DFT results

According to r2SCAN+rVV10, V_K× in monoclinic K₂₈H₂₆O (Cm) (at the K-rich extreme) has a defect formation energy of 1.79 eV.
According to r2SCAN+rVV10, monoclinic Cs₂Ag₂PuTe₄ (C2/m) has a field gradient Vzz (Cs) of -4.80 ×10²¹ V/m², a field gradient's asymmetry (Cs) of 0.08, a quadrupole coupling size (Cs) of 0.398 MHz, a highest NQR line (Cs) of 0.085 MHz, a field gradient Vzz (Ag) of 0.75 ×10²¹ V/m² and a field gradient's asymmetry (Ag) of 0.38.